First-principles data

Compound; Symmetry; Method; Cell volume (Z = 4) [Å³]
SnSi2; I41/amd; SOGGA11; 293.5